Compound	Space group	System	Method	Surface energy [J/m2]
Ca2NH(11-20) surface	R-3m	3.5-Å-thick slab	r2SCAN+rVV10	1.14